Simulation summary

At the GGA-PBE level, chalcopyrite CaGeN<sub>2</sub> shows a ρ of 4.31 g/cc, an E<sub>hull</sub> (compound itself excluded from the hull) of -111 meV per atom and a cohesion energy of 4.66 eV atom⁻¹.